DFT results

Al12 Fe1 Ru3 (Amm2, No. 38), -2.25% equibiaxial strain in (001), other strain components zero / HSE06 (remark: doubtful: the k-points may have missed a band edge, or a crossing of bands) / calculated band gap 0.32 eV
C14H18ClCuN4S2 (P-1, No. 2) / r2SCAN+rVV10 / distance to the convex hull 169 meV atom⁻¹ / cohesive energy 4.64 eV atom⁻¹ / ρ 1.64 g/cm³
Ag1 Au1 O4 Pd2 (P2/m, No. 10) / r²SCAN / reflectivity for light of wavelength 450 nm 31 % / reflectivity for light of wavelength 550 nm 38 % / reflectivity for light of wavelength 633 nm 45 % / reflectivity for light of wavelength 650 nm 45 %
Ga2 O14 P4 Sr1 (P-1, No. 2), mobile electrons / HSE06 + spin-orbit coupling / peak τ-scaled power factor σS²/τ at room temperature 2.9 ×10¹⁰ W/(m K² s) / peak τ-scaled power factor σS²/τ at 600 K 8.1 ×10¹⁰ W/(m K² s) / peak τ-scaled power factor σS²/τ at 900 K 14 ×10¹⁰ W/(m K² s)